Task: estimate the MACE-MPA-0 (machine-learned potential) result for ferroelectric LiNbO3 [R3c].
Answer: volume of the conventional unit cell (hexagonal axes) 335.5 Å³ and number of atoms in the cell 30

Q: What does HSE06 hybrid DFT give for MgB₄ [No. 62]?
A: The unit cell volume (20 atoms) is 176.2 Å³ and the volume per atom is 8.810 Å³.

Q: What does DFT (PBEsol) give for ScVO₄ [No. 13]?
A: The unit cell volume (Z = 2) is 120.5 Å³.

Task: estimate the r²SCAN+rVV10 result for Cd2Hg2Se3Te [P3m1].
Answer: cell volume 241.5 Å³ and number of formula units Z 1

Task: estimate the DFT (PBEsol) result for Bi₂ScInO [No. 123].
Answer: cell volume V 114.5 Å³, number of formula units Z 1 and volume per atom 22.90 Å³

Task: estimate the HISS result for Si3Ge2Sn [Imm2].
Answer: unit cell volume (12 atoms) 274.0 Å³

Q: What does r²SCAN+rVV10 give for InTeS [Pc]?
A: The unit cell volume (12 atoms) is 332.0 Å³ and the volume per atom is 27.67 Å³.

Q: What does DFT (PBEsol) give for MgZnSiO₄ [No. 36]?
A: The unit cell volume is 248.3 Å³ and the number of atoms in the cell is 28.

Q: What does r2SCAN meta-GGA give for PdPt₂Ag₄ [No. 166]?
A: The unit-cell volume (hexagonal axes) is 348.0 Å³ and the number of atoms in the cell is 21.

Q: What does r²SCAN+U give for LaTi₃O₆ [No. 14]?
A: The cell volume V is 967.2 Å³, the number of formula units Z is 8 and the volume per atom is 12.09 Å³.

Task: estimate the HSE06 hybrid DFT result for PbHfS3 [R-3c].
Answer: cell volume V (hexagonal axes) 694.5 Å³ and number of atoms in the cell 30

Task: estimate the r²SCAN+rVV10 result for KInZrBr₆ [No. 163].
Answer: conventional cell volume 642.6 Å³ and number of formula units Z 2

Q: What does r2SCAN meta-GGA give for V [Pm-3n]?
A: The unit cell volume (8 atoms) is 108.4 Å³ and the volume per atom is 13.55 Å³.

Q: What does r2SCAN meta-GGA give for ZnPbO₃ [No. 155]?
A: The unit cell volume (hexagonal axes, Z = 6) is 370.1 Å³.

Q: What does HSE06 hybrid DFT give for Zn₂GaPN₄ [No. 31]?
A: The volume of the unit cell (16 atoms) is 170.2 Å³.

Task: estimate the r2SCAN meta-GGA result for Co5AlSi4 [P4/mmm].
Answer: unit cell volume 106.6 Å³, number of formula units Z 1 and volume per atom 10.66 Å³